| formula | symmetry | functional | result |
|---|---|---|---|
| Nb5Cr4Fe | P4/mmm | r2SCAN | Curie temperature 504 K; mean field temperature 628 K |
| Tl2VBr6 | C2/m | r2SCAN+U+rVV10 | Curie temperature 7.0 K; mean field temperature 9.9 K; Curie Weiss temperature 9.9 K; magnon bandwidth 13 meV; spin wave stiffness 35 meV Å²; exchange stiffness 0.05 pJ/m |